NbTaSi3As (Cm, no. 8) / r2SCAN+SOC / density of states within about 0.2 eV of the Fermi energy: 0.522 states/eV per atom
Sr2IrGe (R3m) / r2SCAN / density of states within about 0.2 eV of the Fermi energy: 0.801 states/eV per atom / avg. Fermi velocity v_F: 4.020 10⁵ m/s / free-carrier plasma energy averaged over all directions: 4.161 eV / intraband plasma energy for polarisation parallel to the basal plane: 4.859 eV / direction-averaged ρλ: 16.75 10⁻¹⁶ Ω m² / ρ_0λ within the basal plane: 12.60 10⁻¹⁶ Ω m²